Formula & Space group & Method & Lightness (L*) & a* (CIELAB colour) & Color parameter b* & Metric chroma C*_ab \\
\hline
YRhAg₂ & P4/mmm & DFT-r2SCAN & 81 & 1 & 3 & 3 \\
Pt₃Zn₂Ga & Cmmm & DFT-r2SCAN & 76 & 4 & 7 & 8 \\
NiPdPtSn & P4/nmm & DFT-r2SCAN & 79 & 2 & 4 & 4 \\
Mo₄Rh₂Ir₃ & C2/m & DFT-r2SCAN & 85 & 1 & 1 & 1 \\
MgZr₅Sb₃ & P6₃/mcm & DFT-r2SCAN & 76 & 4 & 7 & 8 \\
La₂TlGe₂ & P4/mbm & DFT-r2SCAN & 77 & 2 & 2 & 3 \\
SrMnIrSi₂ & I4̄m2 & DFT-r2SCAN & 74 & -3 & 5 & 6 \\
MgAu14Ga & P4/mmm & DFT-r2SCAN & 83 & 9 & 14 & 17 \\